DFT (r2SCAN) gives Al1 Au1 Ga1 Sc1 in Pmmm an absorption of a small sphere in water (400 to 700 nm) of 15 μm²/μm³ and an absorption of a small sphere in water (700 to 1350 nm) of 5.4 μm²/μm³.
r2SCAN+rVV10 predicts that C2/m Sr2Ru3O10(100) on Fm-3m Cu(111), fit 2 has a work of separation of 1.45 J/m², a shortest distance across of 1.89 Å and a contact potential of -0.676 eV.
DFT (r2SCAN) gives the (110) surface of rock-salt NaCl in Fm-3m (ending in NaCl over NaCl) an outer atoms move out from slab middle (Na) of -0.17 Å and an outer atoms move out from slab middle (Cl) of 0.01 Å.
OFR2 predicts that SrPtZn2Ga in Imm2 has a volume of 19.7 Å³/atom.
Experiment gives PbBr2 (Pnma) a formation enthalpy of -277.4 kJ/mol (298 K). r2SCAN+rVV10, corrected for spin-orbit coupling gives cotunnite-type PbBr2 in Pnma a formation energy of -0.96 eV/atom.
DFT (r2SCAN) predicts that Al1 Ir2 Zr2 in Immm has a states at the Fermi level of 0.69 per eV per atom.
r2SCAN+rVV10 predicts that Cl6 Nb1 Rb2 in I4/mmm has a calculated band gap of 0.40 eV.
r2SCAN with HSE06 band edges predicts that a Cr atom occupying a Sn lattice site (CrSn) in As3 Be2 P1 Sn2 in C2 (in the growth limit that most favours this defect) has a formation energy with Fermi level at valence band top (charge 0) of 1.53 eV, a formation energy with Fermi level at valence band top (charge -1) of 2.18 eV, a formation energy with Fermi level at valence band top (charge -2) of 3.48 eV and a formation energy with Fermi level at valence band top (charge -3) of 5.40 eV.
r2SCAN+rVV10 gives Cr1 Cu1 P2 S6 in P2_1/c a hole mass (along b) of 1.2 m_e, a hole mass (along a) of 2.0 m_e and a hole mass (normal to the ab plane) of 33 m_e.
DFT (r2SCAN) predicts that B2 Ni1 Ti2 in Cmmm has a states at the Fermi level of 0.55 per eV per atom.
DFT (r2SCAN) gives Fe1 Pt3 Si4 Y2 in P-4m2 a formation energy of -1.03 eV/atom.
r2SCAN+rVV10 gives single-layer ZrS2 in contact with Ta(100) (remark: the sheet didn't stay whole) a unrelaxed work of separation of 3.18 J/m², a spacing of 1.75 Å, a work function of the contact of 3.97 eV and a change of vacuum level on adding the sheet of 1.25 eV.